Calculated properties

compound, symmetry, method, result
Na3AmTa4O12, Amm2, r2SCAN, unit cell volume (Z = 2) 486.0 Å³; volume per atom 12.15 Å³
Bi2Ca5O2, P4/mmm, PBEsol, volume of the unit cell (9 atoms) 212.1 Å³; volume per atom 23.56 Å³